Simulation summary

When monoclinic CuV₂ in P2₁/m is calculated with DFT-r2SCAN, the mean Bader effective charge Q_B of V is 0.32 e and the mean Bader effective charge Q_B of Cu is -0.64 e.
When cubic GeMgNiRu in F4̄3m is calculated with DFT-r2SCAN, the mean Bader effective charge Q_B of Mg is 1.60 e, the mean Bader effective charge Q_B of Ni is -0.45 e, the mean Bader effective charge Q_B of Ru is -1.07 e and the mean Bader effective charge Q_B of Ge is -0.08 e.
We ran r²SCAN+U on monoclinic Au₂CuF₈ in P2₁/c and found that its mean Bader effective charge Q_B of Cu is 1.49 e, its mean Bader effective charge Q_B of Au is 1.58 e and its mean Bader effective charge Q_B of F is -0.58 e.
When La6RhIr2Pt in R3 is calculated with DFT-r2SCAN, the mean Bader effective charge Q_B of La is 1.25 e, the mean Bader effective charge Q_B of Rh is -1.75 e, the mean Bader effective charge Q_B of Ir is -1.98 e and the mean Bader effective charge Q_B of Pt is -1.78 e.
When tetragonal CoLaRuSi₂ in I4̄m2 is calculated with DFT-r2SCAN, the mean Bader effective charge Q_B of La is 1.55 e, the mean Bader effective charge Q_B of Co is -0.40 e, the mean Bader effective charge Q_B of Ru is -1.26 e and the mean Bader effective charge Q_B of Si is 0.05 e.
When EuMgF4 in Cmcm is calculated with DFT-r2SCAN, the mean Bader effective charge Q_B of Eu is 1.72 e, the mean Bader effective charge Q_B of Mg is 1.79 e and the mean Bader effective charge Q_B of F is -0.88 e.
When Nb2CoSi2 in C2/m is calculated with DFT-r2SCAN, the mean Bader effective charge Q_B of Nb is 1.03 e, the mean Bader effective charge Q_B of Co is -0.82 e and the mean Bader effective charge Q_B of Si is -0.62 e.
When RuZn5 in Immm is calculated with DFT-r2SCAN, the mean Bader effective charge Q_B of Ru is -0.60 e and the mean Bader effective charge Q_B of Zn is 0.12 e.